LaSc₀.₅In₀.₅O₃/LaScO₃ grown on LaSc₀.₅In₀.₅O₃(001) was studied in a dielectric-dependent hybrid + SOC, where its valence band offset (LaSc₀.₅In₀.₅O₃ relative to LaScO₃) equals 0.092 eV, its theoretical band gap of LaSc₀.₅In₀.₅O₃ equals 6.361 eV and its theoretical band gap of LaScO₃ equals 6.126 eV.
Within a dielectric-dependent hybrid + SOC, β-Ga₂O₃/β-AlIn₀.₂₅Ga₀.₇₅O₃ grown on β-AlIn₀.₂₅Ga₀.₇₅O₃(2̄01) (remark: this method failed a lab check: barrier for holes) is found to have a valence band offset (β-Ga₂O₃ relative to β-AlIn₀.₂₅Ga₀.₇₅O₃) of 0.0245 eV.
NaTaO₃/La₀.₅Y₀.₅GaO₃ grown on SrTiO₃(001) was studied in a dielectric-dependent hybrid + SOC, where its valence band offset (NaTaO₃ relative to La₀.₅Y₀.₅GaO₃) equals -0.146 eV, its theoretical band gap of NaTaO₃ equals 4.452 eV and its theoretical band gap of La₀.₅Y₀.₅GaO₃ equals 5.928 eV.
Within a dielectric-dependent hybrid + SOC, BaZrO₃/Ba₀.₅Sr₀.₅ZrO₃ grown on LaLuO₃(001) is found to have a valence band offset (BaZrO₃ relative to Ba₀.₅Sr₀.₅ZrO₃) of 0.0704 eV, a theoretical band gap of BaZrO₃ of 5.21 eV and a theoretical band gap of Ba₀.₅Sr₀.₅ZrO₃ of 5.49 eV.
Within a dielectric-dependent hybrid + SOC, BaSn0.25Ti0.75O3/PbHfO3 on PbHfO3(001) is found to have a valence band offset (BaSn₀.₂₅Ti₀.₇₅O₃ relative to PbHfO₃) of -0.580 eV, a theoretical band gap of BaSn₀.₂₅Ti₀.₇₅O₃ of 3.362 eV and a theoretical band gap of PbHfO₃ of 3.484 eV.
Within a dielectric-dependent hybrid + SOC, β-Al₀.₇₅In₀.₂₅GaO₃/β-(In₀.₁₂₅Ga₀.₈₇₅)₂O₃ grown on β-Ga₂O₃(010) (remark: this method failed a lab check: barrier for holes) is found to have a valence band offset (β-Al0.75In0.25GaO3 relative to β-(In0.125Ga0.875)2O3) of 0.037 eV.
β-Al0.75Ga1.25O3/β-Ga2O3 on β-Al0.25In0.25Ga1.5O3(010) was studied in a dielectric-dependent hybrid + SOC (remark: this method failed a lab check: barrier for holes), where its valence band offset (β-Al₀.₇₅Ga₁.₂₅O₃ relative to β-Ga₂O₃) equals -0.00455 eV.
Within HSE06 + SOC, InAlN (6.25% In)/AlGaN (81.25% Al) grown on GaN(0001) (remark: this method failed a lab check: barrier for holes) is found to have a valence band offset (In₀.₀₆₂₅Al₀.₉₃₇₅N relative to Al₀.₈₁₂₅Ga₀.₁₈₇₅N) of -0.052 eV.